Computed values

We ran PBEsol+SOC on HfZrAl4 (space group F-43m) and found that its relative increase in electrical resistivity with temperature at 300 K is 0.38 % per K, its resistivity ρ at T = 77 K is 4.9 μΩ-cm, its 8 nm wire resistivity at 300 K along the best of three axes is 120 μΩ-cm, its current-weighted carrier mean free path ℓ (300 K) is 23 nm, its Drude scattering time τ at 300 K is 56 fs and its electronic thermal conductivity from the Wiedemann–Franz law at 300 K is 20 W m-1 K-1.

We ran r²SCAN on ZrRhGe (space group Pnma) and found that its relative increase in electrical resistivity with temperature at 300 K is 0.36 % per K, its resistivity ρ at T = 77 K is 13 μΩ-cm, its 8 nm wire resistivity at 300 K along the best of three axes is 83 μΩ-cm, its current-weighted carrier mean free path ℓ (300 K) is 2.2 nm, its Drude scattering time τ at 300 K is 6.5 fs and its electronic thermal conductivity from the Wiedemann–Franz law at 300 K is 9.1 W m-1 K-1.

When HfSb (space group P213) is calculated with PBEsol+SOC, the relative increase in electrical resistivity with temperature at 300 K is 0.35 % per K, the resistivity ρ at T = 77 K is 3.7 μΩ-cm, the 8 nm wire resistivity at 300 K along the best of three axes is 41 μΩ-cm, the current-weighted carrier mean free path ℓ (300 K) is 9.6 nm, the Drude scattering time τ at 300 K is 16 fs and the electronic thermal conductivity from the Wiedemann–Franz law at 300 K is 35 W m-1 K-1.

We ran r²SCAN on Mg3PdAg2 (space group P4/mmm) and found that its relative increase in electrical resistivity with temperature at 300 K is 0.35 % per K, its resistivity ρ at T = 77 K is 0.83 μΩ-cm, its 8 nm wire resistivity at 300 K along the best of three axes is 13 μΩ-cm, its current-weighted carrier mean free path ℓ (300 K) is 23 nm, its Drude scattering time τ at 300 K is 18 fs and its electronic thermal conductivity from the Wiedemann–Franz law at 300 K is 170 W m-1 K-1.

When half-Heusler CaAuBi is calculated with r²SCAN, the relative increase in electrical resistivity with temperature at 300 K is 0.35 % per K, the resistivity ρ at T = 77 K is 7.6 μΩ-cm, the 8 nm wire resistivity at 300 K along the best of three axes is 160 μΩ-cm, the current-weighted carrier mean free path ℓ (300 K) is 28 nm, the Drude scattering time τ at 300 K is 45 fs and the electronic thermal conductivity from the Wiedemann–Franz law at 300 K is 20 W m-1 K-1.

When HfSn (space group P213) is calculated with PBEsol+SOC, the relative increase in electrical resistivity with temperature at 300 K is 0.34 % per K, the resistivity ρ at T = 77 K is 28 μΩ-cm, the 8 nm wire resistivity at 300 K along the best of three axes is 140 μΩ-cm, the current-weighted carrier mean free path ℓ (300 K) is 1.4 nm, the Drude scattering time τ at 300 K is 4.0 fs and the electronic thermal conductivity from the Wiedemann–Franz law at 300 K is 5.8 W m-1 K-1.

We ran r²SCAN on SrPd4P2 (space group P42/mnm) and found that its relative increase in electrical resistivity with temperature at 300 K is 0.36 % per K, its resistivity ρ at T = 77 K is 9.0 μΩ-cm, its 8 nm wire resistivity at 300 K along the best of three axes is 45 μΩ-cm, its current-weighted carrier mean free path ℓ (300 K) is 3.9 nm, its Drude scattering time τ at 300 K is 7.6 fs and its electronic thermal conductivity from the Wiedemann–Franz law at 300 K is 15 W m-1 K-1.

We ran r²SCAN on Ni2Zn3Ge (space group Fd-3m) and found that its relative increase in electrical resistivity with temperature at 300 K is 0.36 % per K, its resistivity ρ at T = 77 K is 2.9 μΩ-cm, its 8 nm wire resistivity at 300 K along the best of three axes is 31 μΩ-cm, its current-weighted carrier mean free path ℓ (300 K) is 8.0 nm, its Drude scattering time τ at 300 K is 12 fs and its electronic thermal conductivity from the Wiedemann–Franz law at 300 K is 43 W m-1 K-1.

When TbOsGa3 (space group Pm-3m) is calculated with r²SCAN, the relative increase in electrical resistivity with temperature at 300 K is 0.35 % per K, the resistivity ρ at T = 77 K is 8.7 μΩ-cm, the 8 nm wire resistivity at 300 K along the best of three axes is 78 μΩ-cm, the current-weighted carrier mean free path ℓ (300 K) is 5.4 nm, the Drude scattering time τ at 300 K is 8.4 fs and the electronic thermal conductivity from the Wiedemann–Franz law at 300 K is 16 W m-1 K-1.

When TaW (space group Cmmm) is calculated with r²SCAN, the relative increase in electrical resistivity with temperature at 300 K is 0.36 % per K, the resistivity ρ at T = 77 K is 1.1 μΩ-cm, the 8 nm wire resistivity at 300 K along the best of three axes is 15 μΩ-cm, the current-weighted carrier mean free path ℓ (300 K) is 10 nm, the Drude scattering time τ at 300 K is 11 fs and the electronic thermal conductivity from the Wiedemann–Franz law at 300 K is 96 W m-1 K-1.

We ran r²SCAN on ZrTi2Ga4 (space group I4/mmm) and found that its relative increase in electrical resistivity with temperature at 300 K is 0.37 % per K, its resistivity ρ at T = 77 K is 5.6 μΩ-cm, its 8 nm wire resistivity at 300 K along the best of three axes is 29 μΩ-cm, its current-weighted carrier mean free path ℓ (300 K) is 4.1 nm, its Drude scattering time τ at 300 K is 8.9 fs and its electronic thermal conductivity from the Wiedemann–Franz law at 300 K is 21 W m-1 K-1.

When BiIn3Te2 (space group I4/mmm) is calculated with r²SCAN, the relative increase in electrical resistivity with temperature at 300 K is 0.34 % per K, the resistivity ρ at T = 77 K is 5.4 μΩ-cm, the 8 nm wire resistivity at 300 K along the best of three axes is 36 μΩ-cm, the current-weighted carrier mean free path ℓ (300 K) is 7.6 nm, the Drude scattering time τ at 300 K is 6.3 fs and the electronic thermal conductivity from the Wiedemann–Franz law at 300 K is 30 W m-1 K-1.

We ran r²SCAN on Ti3N (space group R-3c) and found that its relative increase in electrical resistivity with temperature at 300 K is 0.41 % per K, its resistivity ρ at T = 77 K is 7.7 μΩ-cm, its 8 nm wire resistivity at 300 K along the best of three axes is 62 μΩ-cm, its current-weighted carrier mean free path ℓ (300 K) is 2.0 nm, its Drude scattering time τ at 300 K is 7.8 fs and its electronic thermal conductivity from the Wiedemann–Franz law at 300 K is 9.0 W m-1 K-1.

We ran r²SCAN on SmNi4Si (space group Cmmm) and found that its relative increase in electrical resistivity with temperature at 300 K is 0.38 % per K, its resistivity ρ at T = 77 K is 2.2 μΩ-cm, its 8 nm wire resistivity at 300 K along the best of three axes is 25 μΩ-cm, its current-weighted carrier mean free path ℓ (300 K) is 7.2 nm, its Drude scattering time τ at 300 K is 15 fs and its electronic thermal conductivity from the Wiedemann–Franz law at 300 K is 43 W m-1 K-1.

We ran PBEsol+SOC on MgPt5As (space group P4/mmm) and found that its relative increase in electrical resistivity with temperature at 300 K is 0.35 % per K, its resistivity ρ at T = 77 K is 4.2 μΩ-cm, its 8 nm wire resistivity at 300 K along the best of three axes is 40 μΩ-cm, its current-weighted carrier mean free path ℓ (300 K) is 10 nm, its Drude scattering time τ at 300 K is 16 fs and its electronic thermal conductivity from the Wiedemann–Franz law at 300 K is 34 W m-1 K-1.

We ran r²SCAN on DyRu2Si2 (space group I4/mmm) and found that its relative increase in electrical resistivity with temperature at 300 K is 0.38 % per K, its resistivity ρ at T = 77 K is 2.2 μΩ-cm, its 8 nm wire resistivity at 300 K along the best of three axes is 22 μΩ-cm, its current-weighted carrier mean free path ℓ (300 K) is 9.1 nm, its Drude scattering time τ at 300 K is 14 fs and its electronic thermal conductivity from the Wiedemann–Franz law at 300 K is 48 W m-1 K-1.

We ran r²SCAN on zirconium monoboride (space group R-3m) and found that its relative increase in electrical resistivity with temperature at 300 K is 0.41 % per K, its resistivity ρ at T = 77 K is 1.8 μΩ-cm, its 8 nm wire resistivity at 300 K along the best of three axes is 26 μΩ-cm, its current-weighted carrier mean free path ℓ (300 K) is 11 nm, its Drude scattering time τ at 300 K is 20 fs and its electronic thermal conductivity from the Wiedemann–Franz law at 300 K is 42 W m-1 K-1.